DFT results

NaCr5C9Se8 (C2/m) | DFT (LDA) | rigidity modulus 36 GPa | Young's modulus E 88 GPa
HfTi2C2 (R-3m) | DFT (r2SCAN) | rigidity modulus 50 GPa | Young's modulus E 136 GPa
trigonal W₂TeSe₂S (P3m1) | r2SCAN+rVV10 | rigidity modulus 37.9 GPa | Young's modulus E 91.6 GPa | Poisson's ratio ν 0.21 | crystallographic density D_x 8.99 g/cm3 | bulk modulus 40.2 GPa | elastic anisotropy (universal index) 4.1
orthorhombic Li₄CrO₄ (Cmcm) | r2SCAN+U | rigidity modulus 47 GPa | Young's modulus E 120 GPa
monoclinic RaCuZnF₇ (P2₁/c) | r2SCAN+U | rigidity modulus 31 GPa | Young's modulus E 80 GPa
trigonal CoPdSb₂ (P-3m1) | DFT (r2SCAN) | rigidity modulus 51.8 GPa | Young's modulus E 135 GPa | Poisson's ratio ν 0.31 | crystallographic density D_x 9.16 g/cm3 | bulk modulus 117 GPa | elastic anisotropy (universal index) 0.25
orthorhombic Cs₂Hg₂ZnTe₄ (Ibam) | r2SCAN+rVV10 | rigidity modulus 10 GPa | Young's modulus E 26 GPa
orthorhombic MnAgZn₃ (Cmcm) | DFT (r2SCAN) | rigidity modulus 53.3 GPa | Young's modulus E 136 GPa | Poisson's ratio ν 0.27 | crystallographic density D_x 8.02 g/cm3 | bulk modulus 99.3 GPa | elastic anisotropy (universal index) 0.23